According to hybrid DFT (HSE06), BaI6K2Sn [R3] (+1.6% uniaxial strain along [11-20], other dimensions held) (remark: without LO-TO splitting) has a top zone-centre optical mode of 104 cm⁻¹.
According to DFT (r2SCAN), Au2O16S4Sr [Fddd] has a F_vib(50 K) of 91 meV per atom, a F_vib(100 K) of 89 meV per atom, a F_vib(200 K) of 78 meV per atom, a F_vib(298 K) of 61 meV per atom, a F_vib(600 K) of -24 meV per atom and a F_vib(1000 K) of -186 meV per atom.
According to DFT (r2SCAN), AuCu2Sc3 [P-3m1] has a reflectance at 450 nm of 29 %, a reflectance at 550 nm of 31 %, a reflectance at 633 nm of 49 % and a reflectance at 650 nm of 51 %.
At the DFT (r2SCAN) level, Bi2MnPd8 [Immm] shows a magnetization M of 0.00 μ_B/atom.
At the DFT (r2SCAN) level, Be2Co [Cmcm] shows an electric field gradient Vzz at Co of 2.24 ×10²¹ V/m², a η of the EFG at Co of 0.04, a Co NQCC (absolute value) of 22.7 MHz and a highest Co NQR frequency of 4.86 MHz.
At the hybrid DFT (HSE06) level, an interstitial H atom in P14SnZn [Pnma] shows an ε(+/-) − Ev of 1.42 eV and an Ec − ε(+/-) of 0.47 eV.
According to DFT (r2SCAN), CuO7Pr4 [C2/m] (remark: 4f levels left out) has a calculated band gap Eg of 1.13 eV.
At the DFT (r2SCAN) level, the (100) surface of CaS4Y2 [Pnma] (outermost layer half a layer of S, subsurface half a layer of S, Y, Ca, Y, S, S, S, S, Y, Ca, Y and 2 S) shows a mean in-plane tensile surface stress of 0.0 N/m.